{"formula": "ordered LiBr₀.₂₅Cl₀.₇₅", "sg": "Pm-3m, no. 221", "xc": "PBEsol", "volume of the conventional unit cell [Å³]": 137.3, "number of atoms in the cell": 8}
{"formula": "CePO4", "sg": "P21/c", "xc": "RPBE", "volume of the conventional unit cell [Å³]": 322.1, "number of atoms in the cell": 24}
{"formula": "TaTiSiC₃", "sg": "P3m1, no. 156", "xc": "PET-OMat-S (machine-learned potential)", "volume of the conventional unit cell [Å³]": 75.96, "number of formula units Z": 1, "volume per atom [Å³]": 12.66}
{"formula": "ordered In₀.₂₅Sc₀.₅Al₀.₂₅N", "sg": "P3m1, no. 156", "xc": "PET-OMAD-S (machine-learned potential)", "volume of the conventional unit cell (16 atoms) [Å³]": 216.1, "volume per atom [Å³]": 13.51}
{"formula": "rutile-type SiO₂", "xc": "MACE-MPA-0 (machine-learned potential)", "volume of the conventional unit cell [Å³]": 48.73, "number of formula units Z": 2}
{"formula": "Ni₂Pu₃B₂N₃", "sg": "I4/mmm, no. 139", "xc": "r²SCAN", "volume of the conventional unit cell [Å³]": 248.2, "number of atoms in the cell": 20}
{"formula": "γ-CsPbI₃", "sg": "Pnma, no. 62", "xc": "optB86b-vdW", "volume of the conventional unit cell [Å³]": 930.0, "number of atoms in the cell": 20, "volume per atom [Å³]": 46.50}
{"formula": "molybdenum manganese arsenide (MoMn₃As₃)", "sg": "Cmcm, no. 63", "xc": "r²SCAN+rVV10", "volume of the conventional unit cell (56 atoms) [Å³]": 897.1}
{"formula": "Ge₂Sb₂Te₂Se₃", "sg": "P-3m1, no. 164", "xc": "vdW-DF3-opt2", "volume of the conventional unit cell [Å³]": 242.3, "number of atoms in the cell": 9, "volume per atom [Å³]": 26.92}
{"formula": "nickel silicide (Ni₃₁Si₁₂)", "sg": "P321, no. 150", "xc": "LAK", "volume of the conventional unit cell [Å³]": 476.0, "number of formula units Z": 1}
{"formula": "zirconium gallium germanide (Zr₄Ga₃Ge)", "sg": "Pmm2, no. 25", "xc": "r²SCAN", "volume of the conventional unit cell [Å³]": 152.6, "number of atoms in the cell": 8}
{"formula": "L12-ordered Au₃Cu", "xc": "HSE06", "volume of the conventional unit cell (Z = 1) [Å³]": 65.01}
{"formula": "Sn₂SiGe₃Se₁₂", "sg": "P1, no. 1", "xc": "PBEsol", "volume of the conventional unit cell [Å³]": 492.2, "number of atoms in the cell": 18}
{"formula": "wurtzite CdTe", "xc": "r²SCAN+D3(BJ)", "volume of the conventional unit cell [Å³]": 137.4, "number of formula units Z": 2}
{"formula": "scandium aluminum nitride (Sc₂AlN₃)", "sg": "P-3m1, no. 164", "xc": "rVV10", "volume of the conventional unit cell [Å³]": 127.3, "number of formula units Z": 2}
{"formula": "K3VSe4", "sg": "P212121", "xc": "r²SCAN+rVV10", "volume of the conventional unit cell (Z = 4) [Å³]": 988.8}
{"formula": "Sr-Mg-Bi compound SrMg₂Bi₂", "sg": "Fmmm, no. 69", "xc": "optB88-vdW", "volume of the conventional unit cell (Z = 4) [Å³]": 626.4}
{"formula": "Zn₄SeTe₃", "sg": "R3m, no. 160", "xc": "PET-OMAD-S (machine-learned potential)", "volume of the conventional unit cell (hexagonal axes) [Å³]": 637.8, "number of formula units Z": 3, "volume per atom [Å³]": 26.57}
{"formula": "LaNiGa", "sg": "P63/mmc", "xc": "PBEsol", "volume of the conventional unit cell [Å³]": 122.5, "number of formula units Z": 2, "volume per atom [Å³]": 20.42}
{"formula": "La3Ag4Sn2Ge2", "sg": "C2/m", "xc": "PBEsol", "remark": "doubtful: it relaxed to a cell whose proportions differ from the given one's by over 8%", "volume of the conventional unit cell [Å³]": 502.1, "number of atoms in the cell": 22}
{"formula": "Ga₂Al₃N₃As₂", "sg": "Imm2, no. 44", "xc": "PBEsol", "volume of the conventional unit cell (Z = 2) [Å³]": 294.6}
{"formula": "YCo2Si2", "sg": "I4/mmm", "xc": "PBEsol", "volume of the conventional unit cell [Å³]": 142.0, "number of formula units Z": 2}
{"formula": "ordered Mg₀.₂Zn₀.₈S", "sg": "R3m, no. 160", "xc": "r²SCAN", "volume of the conventional unit cell (hexagonal axes, 30 atoms) [Å³]": 604.1}
{"formula": "Ba2SrLu4O9", "sg": "R3", "xc": "PBEsol", "volume of the conventional unit cell (hexagonal axes) [Å³]": 746.3, "number of atoms in the cell": 48}
{"formula": "Al3Sn", "sg": "I4/mmm", "xc": "PET-OMAD-S (machine-learned potential)", "volume of the conventional unit cell [Å³]": 150.9, "number of formula units Z": 2}
{"formula": "Sr-Cu compound SrCu₂", "sg": "Fd-3m, no. 227", "xc": "r²SCAN", "volume of the conventional unit cell [Å³]": 465.5, "number of formula units Z": 8}
{"formula": "Ru-Pt-Al compound Ru₂PtAl₃", "sg": "P4/mmm, no. 123", "xc": "PBEsol", "volume of the conventional unit cell [Å³]": 80.76, "number of formula units Z": 1}
{"formula": "Fe2Al9", "sg": "P21/c", "xc": "PBEsol", "volume of the conventional unit cell [Å³]": 330.2, "number of formula units Z": 2}
{"formula": "NaZnAsO₄", "sg": "I-4, no. 82", "xc": "SevenNet-l3i5 (machine-learned potential)", "volume of the conventional unit cell [Å³]": 213.4, "number of atoms in the cell": 14, "volume per atom [Å³]": 15.24}
{"formula": "3R-MoSSe", "sg": "R3m", "xc": "PET-OMAD-S+D3(BJ) (machine-learned potential)", "volume of the conventional unit cell (hexagonal axes, Z = 3) [Å³]": 155.9, "volume per atom [Å³]": 17.33}
{"formula": "pyrite-type OsTe₂", "xc": "r²SCAN+rVV10", "volume of the conventional unit cell (12 atoms) [Å³]": 264.8, "volume per atom [Å³]": 22.07}
{"formula": "Nb-W-Al compound NbWAl₆", "sg": "P4/mmm, no. 123", "xc": "PET-OMat-S (machine-learned potential)", "volume of the conventional unit cell [Å³]": 124.7, "number of atoms in the cell": 8, "volume per atom [Å³]": 15.59}